DFT results

Crystal & Space group & System & Method & Four-phonon contribution to the total scattering rate of heat-carrying phonons at 300 K (BTE, r2SCAN+U) [%] & Phonon mean free path at 50% cumulative lattice thermal conductivity at 300 K (BTE, r2SCAN+U) [nm] \\
\hline
AlW(BO₃)₂ & #148 & temperature: 300, grain: 20 & r2SCAN+U & 2.0 & 114.6 \\